Simulation summary

We ran PBEsol on CsCl-type HfOs and found that its unit-cell parameter a is 3.219 Å, its density ρ is 18.35 g/cc and its mean nearest-neighbour distance is 2.788 Å. In the lab, it shows a = 3.239 Å (CsCl type).